Simulation summary

With r2SCAN, we obtain for Cs2AuMnBr6 in I4/mmm a volume of the unit cell (Z = 2) of 676.4 Å³.
With rigid-ion Morse (force field), we obtain for α-quartz GeO2 in P3221 a volume of the unit cell of 149.6 Å³ and a number of atoms in the cell of 9.
Calculations on monoclinic cadmium tin oxide CdSnO2 in P21/m with PBE+D3(BJ) yield a volume of the unit cell (8 atoms) of 137.5 Å³.
With HSE06, we obtain for tetragonal ZrO2 a volume of the unit cell of 66.96 Å³ and a number of formula units Z of 2.
Calculations on triclinic zirconium titanium nitride Zr3Ti3N in P1 with PBEsol yield a volume of the unit cell of 122.2 Å³, a number of formula units Z of 1 and a volume per atom of 17.45 Å³.
Calculations on IrCoSi in P4/nmm with r2SCAN yield a volume of the unit cell of 73.19 Å³, a number of formula units Z of 2 and a volume per atom of 12.20 Å³.
Calculations on tetragonal BaRh2B2N in I4/mmm with r2SCAN yield a volume of the unit cell (Z = 2) of 159.4 Å³.
With PW91, we obtain for rock-salt CdSe a volume of the unit cell (Z = 4) of 188.9 Å³ and a volume per atom of 23.62 Å³.